With r2SCAN meta-GGA, we obtain for AlNbO4 in F-43m, No. 216 a unit cell volume (Z = 4) of 566.4 Å³.
Calculations on ordered Sn0.5Ge0.5S0.5Se1.5 in P21/m, No. 11 with rev-vdW-DF2 yield a cell volume of 286.4 Å³ and a number of atoms in the cell of 12.
With HSE06 hybrid DFT, we obtain for CsK2Ac3Te6 in C2/m, No. 12 a cell volume of 1046 Å³, a number of atoms in the cell of 24 and a volume per atom of 43.58 Å³.
Calculations on Ba2AlSe4 in P21/c with r²SCAN+rVV10 yield a cell volume of 1697 Å³, a number of formula units Z of 8 and a volume per atom of 30.31 Å³.
Calculations on CsZn2AlTe4 in P2 with r2SCAN meta-GGA yield a unit cell volume (Z = 1) of 315.1 Å³.
With DFT (PBE), we obtain for ordered InAs0.25Sb0.25P0.5 in Amm2, No. 38 a unit cell volume of 474.3 Å³ and a number of atoms in the cell of 16.
With DFT (PBEsol), we obtain for CaAl2Po4 in I422, No. 97 a cell volume of 458.0 Å³ and a number of formula units Z of 2.
Calculations on V5Mn2Ru in P4/mmm, No. 123 with r2SCAN meta-GGA yield a unit-cell volume of 103.4 Å³, a number of formula units Z of 1 and a volume per atom of 12.92 Å³.
Calculations on ordered W0.5Mo0.5 in Cmm2, No. 35 with CHGNet 0.3.0 (machine-learned potential) yield a unit cell volume (16 atoms) of 257.3 Å³.
Calculations on BeSe in P-3m1 with rev-vdW-DF2 yield a volume of the conventional unit cell (4 atoms) of 73.68 Å³.
Calculations on Ni2Pt7 in P-31m with r2SCAN meta-GGA yield a unit cell volume (Z = 1) of 131.0 Å³ and a volume per atom of 14.56 Å³.
Calculations on C15 CaPd2 in Fd-3m with DFT (PBE) yield a cell volume V (24 atoms) of 460.8 Å³.
With MACE-MPA-0 (machine-learned potential), we obtain for rock salt LaN in Fm-3m, No. 225 a unit cell volume (8 atoms) of 149.0 Å³.
Calculations on Cs2AuF in R-3m, No. 166 with r2SCAN meta-GGA yield a unit cell volume (hexagonal axes) of 426.9 Å³ and a number of formula units Z of 3.
Calculations on beta-cristobalite SiO2 in I-42d, No. 122 with DFT (PBE) yield a volume of the conventional unit cell of 187.7 Å³ and a number of atoms in the cell of 12.
Calculations on L10 PdPt with DFT (PBE) yield a unit cell volume (2 atoms) of 30.78 Å³.
With MACE-MPA-0 (machine-learned potential), we obtain for BaHOI in P63mc a cell volume V of 215.7 Å³ and a number of formula units Z of 2.
With r²SCAN+D4, we obtain for α-NaAlO2 in R-3m a volume of the unit cell (hexagonal axes, Z = 3) of 111.8 Å³.
With r2SCAN meta-GGA, we obtain for SbIn3S6 in P21/m, No. 11 a volume of the conventional unit cell (Z = 2) of 479.2 Å³.
Calculations on ordered Mg0.5Zn0.5O in Pmn21, No. 31 with SevenNet-0+D3(BJ) (machine-learned potential) yield a cell volume V of 96.21 Å³ and a number of atoms in the cell of 8.
With DFT (PBEsol), we obtain for ordered Zr0.5Ti0.5VN2 in Pmmm, No. 47 a cell volume (8 atoms) of 76.93 Å³.
Calculations on LiTa3N4 in P-3m1, No. 164 with r2SCAN meta-GGA yield a unit-cell volume of 83.92 Å³ and a number of atoms in the cell of 8.
With r²SCAN+rVV10, we obtain for SrCa3Ni in Pmn21, No. 31 a unit cell volume of 366.5 Å³ and a number of atoms in the cell of 10.
With LAK, we obtain for double perovskite Ba2InTaO6 a unit cell volume (Z = 4) of 589.1 Å³.